{"formula": "lutetium indium selenide (LuInSe2)", "sg": "R-3m, no. 166", "xc": "rev-vdW-DF2", "ΔE_f [eV per atom]": -1.27}